DFT results

When the (10-10) face of intermetallic Hf6ZrTi2 [P6/mmm] (film thickness 16.8 Å) is calculated with r²SCAN, the WF is 3.33 eV. When the (100) surface of Sc2In3 [P4/m] (10.6 Å film) is calculated with LDA, the WF is 4.01 eV. When the (001) face of intermetallic Nd5Ir2Bi [I4/mcm] is calculated with r²SCAN, the WF is 3.61 eV. We ran PBEsol+SOC on the (001) surface of NdP5 [P21/m] (5.2 Å film) (remark: doubtful: the result may owe much to the strain of another method's geometry) and found that its WF is 4.38 eV. When the (0001) face of thulium vanadium boride (TmV17B36) [P6/mmm] is calculated with r²SCAN, the WF is 3.33 eV. When the (100) surface of V3CrRe5Al [I4/mmm] (no spin) is calculated with r²SCAN, the WF is 4.93 eV. When the (101) face of holmium sulfide (Ho5S7) [C2/m] is calculated with r²SCAN, the WF is 3.87 eV. When the (11-20) face of intermetallic LaMgPt [P-62m] (terminated by half a layer of Mg, with 2 Mg beneath) is calculated with r²SCAN, the WF is 3.32 eV.